Simulation summary

orthorhombic perovskite calcium iridate, (010) surface plane, sites: 1 by RPA, on RPBE's structures → ΔE_ads of CH3 at the RPA level 0.01 eV